DFT results

Crystal	Symmetry	Case	Functional	Remark	Result
pyrite-type RuS2	Pa-3	(110) surface, ending in S over Ru2S2, from the bulk band edges	hybrid DFT (HSE06)	-	surface ionisation energy 6.10 eV
hexagonal Ca₃Mg₅Ag	P-62m	-	DFT (r2SCAN)	-	Ag 4d orbital occupancy per atom 9.9; centroid of the occupied Ag 4d PDOS (EF = 0) -5.22 eV
Sr2YSbO6	R-3	121Sb Mössbauer spectrum	DFT (r2SCAN)	-	antimony isomer shift referenced to InSb 8.49 mm/s; nuclear quadrupole coupling constant of antimony -0.16 mm/s; electric field gradient Vzz at Sb 0.36 ×10²¹ V/m²; EFG asymmetry parameter η at the Sb site 0.00
triclinic SiN₂O₇	P-1	-	r2SCAN+rVV10	the magnetic order is undecided	magnetization M 0.05 μ_B/atom